DFT results

VCrO2 (R-3m) was studied in PBEsol (remark: not the ground state), where its conventional cell volume (hexagonal axes) equals 121.1 Å³, its number of formula units Z equals 3 and its volume per atom equals 10.09 Å³.
titanium monotelluride (Fm$\bar{3}$m, No. 225) was studied in PBEsol (remark: not the ground state; doubtful), where its unit cell volume equals 173.2 Å³ and its number of atoms in the cell equals 8.
YMgGe (P$\bar{6}$2m, No. 189) was studied in r²SCAN, where its conventional cell volume equals 198.7 Å³, its number of formula units Z equals 3 and its volume per atom equals 22.08 Å³.
Within LDA, YAu$_{2}$Ge$_{2}$ (I4/mmm, No. 139) is found to have a volume of the unit cell of 188.2 Å³ and a number of formula units Z of 2.
KCu2PdBr8 (P-1) was studied in r2SCAN+U+rVV10, where its volume of the conventional unit cell equals 349.8 Å³, its number of atoms in the cell equals 12 and its volume per atom equals 29.15 Å³.
Within SevenNet-l3i5 (machine-learned potential), wolframite-type magnesium molybdate is found to have a unit cell volume (Z = 2) of 136.6 Å³.
Within PBE, WC-type MoN (P-6m2) is found to have a conventional cell volume of 20.33 Å³, a number of atoms in the cell of 2 and a volume per atom of 10.17 Å³.
Within r²SCAN, Sc$_{4}$InSnN (Cmcm, No. 63) is found to have a unit cell volume (28 atoms) of 574.6 Å³.